Task: estimate the DFT (r2SCAN) result for Y3RhIn2Al3 (P-62m).
Answer: shear modulus 57.4 GPa, Young's modulus 140 GPa, Poisson ratio 0.22, density 5.76 g/cm³, hydrostatic bulk modulus 83.5 GPa and universal anisotropy index 0.29

Task: estimate the N12-SX result for Ba2CdWO6 (I4/m) (at 6 GPa).
Answer: calculated smallest direct gap 5.019 eV

Task: estimate the DFT (r2SCAN) result for SrCa3Pb2 (Pmc21).
Answer: energy above hull 5 meV/atom, cohesive energy 3.01 eV/atom, density 5.03 g/cm³ and formation energy with spin-orbit coupling -0.750 eV/atom

Task: estimate the DFT (r2SCAN) result for Zn3In2O6 (P1).
Answer: elastic constant (C45) 0.5 GPa, elastic constant (C46) -4.6 GPa and elastic constant (C56) -0.1 GPa

Q: What does DFT (r2SCAN) give for SrAuO2 (C2/m) (at 600 K)?
A: The median free path (heat carriers) is 12 nm, the median speed (heat carriers) is 1.9 km/s and the median lifetime (heat carriers) is 6.6 ps.

Task: estimate the DFT (r2SCAN) result for HfTa3C4 (Pm-3m).
Answer: electron phonon coupling lambda 0.82, three lowest branches share of lambda 40 %, superconducting temperature 8.1 K, superconducting temperature anisotropic 8.7 K, superconducting temperature by McMillan's formula 9.4 K and superconducting temperature by Allen and Dynes formula 9.9 K

Q: What does r²SCAN with HSE06 band edges give for F_Se in MgZnSeS (R3m) (in the growth that favours it most)?
A: The formation energy with Fermi level in mid gap is 1.80 eV.

Q: What does AM05 give for ZnAuAg3 (Cm) (Cm order with 100% unlike pairs)?
A: The density of states within about 0.4 eV of the Fermi level is 0.262 states/eV per atom.

Q: What does r²SCAN+U shifted to the HSE06 gap give for Ca4MnFe3Si10O30 (P1)?
A: The calculated onset above band gap is 0.59 eV, the onset of direct absorption at 10 per μm is 5.09 eV, the direct absorption at 589 nm is 0.00 per μm and the efficiency of an ideal solar cell 0.5 μm thick by direct absorption is 4.7 %.

Q: What does DFT (r2SCAN) give for AlB2-type HfB2 (P6/mmm) (+1% uniaxial strain along [0001])?
A: The mean transverse strain is -0.168 %.

Q: What does r²SCAN+rVV10 give for the (11-20) surface of Cd5SeS4 (R3m) (outermost layer Cd5SeS4, subsurface Cd5SeS4, from the bulk band edges)?
A: The surface ionization energy is 6.02 eV.

Task: estimate the DFT (r2SCAN) result for LaPtGaSi (Cmcm).
Answer: colour CIELAB (L*) 74, colour CIELAB (a*) 1, colour CIELAB (b*) 6 and colour CIELAB (C*) 6

Q: What does DFT (PBEsol) give for Ta6C3N (R3)?
A: The lowest optical phonon at the zone centre (negative if imaginary) is 120.1 cm⁻¹, the resistivity from phonons at 300 K (in the basal plane) is 74.03 μΩ cm, the resistivity from phonons at 300 K (along c) is 57.33 μΩ cm, the electron-phonon coupling constant λ is 0.732 and the electrons' mean free path at 300 K is 2.533 nm.

Task: estimate the r²SCAN+rVV10 result for amorphous Zn45In39W16 oxide (remark: a learned potential made the glass).
Answer: mean Born charge (In) 3.33 e, mean Born charge (O) -2.09 e, mean Born charge (W) 5.50 e and mean Born charge (Zn) 2.22 e

Q: What does rev-vdW-DF2 give for neutral Vac_V in Hf2V3Rh (R-3m) (24-atom cell)?
A: The density of states within about 0.4 eV of the Fermi level is 1.076 states/eV per atom.

Task: estimate the DFT (r2SCAN) result for the (105) surface of Sc3GeSe2 (Immm).
Answer: work function 3.28 eV

Task: estimate the DFT (r2SCAN) result for Sc2Zr2Ir3 (R-3m).
Answer: permittivity at 633 nm (ε1) 6.2 and permittivity at 633 nm (ε2) 23

Task: estimate the r²SCAN and r²SCAN+rVV10 result for BaSeS2 (P-421m).
Answer: highest polar longitudinal frequency 377 cm-1

Task: estimate the r²SCAN shifted to the HSE06 gap result for CoFeRh4S8 (F-43m).
Answer: direct absorption at 589 nm 44 per μm and efficiency of an ideal solar cell 0.5 μm thick by direct absorption 27.5 %

Task: estimate the r²SCAN with the coupling to phonons result for CsLaNi4P4 (P4/nmm).
Answer: Sommerfeld coefficient γ in r2SCAN 24.06 mJ/(mol K²)

Q: What does DFT (r2SCAN) give for As_Si–Ga_Si in Si?
A: The binding energy (positive if they attract) (As_Si(+1) + Ga_Si(-1) → As_Si–Ga_Si(0)) is 0.71 eV.

Task: estimate the DFT (r2SCAN) result for CaLa4Cu6S10 (P-1).
Answer: elastic constant (C44) 42.8 GPa, elastic constant (C55) 36.6 GPa, elastic constant (C66) 47.1 GPa, elastic constant (C14) -3.0 GPa, elastic constant (C15) 0.8 GPa and elastic constant (C16) 1.6 GPa

Task: estimate the DFT (r2SCAN) result for Al_Zn (site 2 of 2) in Zn2SnGeO6 (R3) (1 in 8).
Answer: substitution energy -2.60 eV

As measured, MgAl2O4 (spinel, Fd-3m) has a mean surface energy of 1.8 J/m² (surface enthalpy, average over faces, derived indirectly, oxide melt solution calorimetry).
Task: estimate the DFT (r2SCAN) result for the (100) surface of MgAl2O4 (Cmcm) (ending in MgAl2O4 over MgAl2O4).
Answer: surface energy 2.49 J/m²